With r2SCAN+rVV10, we obtain for YAgTe2 [P-421m] a unit cell volume of 235.0 Å³, a number of formula units Z of 2 and a volume per atom of 29.38 Å³. Calculations on AlGaNAs [P3m1, #156] with MACE-MPA-0 (machine-learned potential) yield a unit-cell volume (Z = 1) of 66.60 Å³. Calculations on AlGa3In3As7 [R3m, #160] with PBEsol yield a unit cell volume (hexagonal axes) of 1051 Å³, a number of formula units Z of 3 and a volume per atom of 25.01 Å³. With r2SCAN, we obtain for Al6Cu [I4/mmm, #139] a cell volume V of 211.5 Å³ and a number of formula units Z of 2.